Au2PdAg [Fm-3m] / PET-OMat-S (machine-learned potential) / unit cell volume: 276.8 Å³ / number of atoms in the cell: 16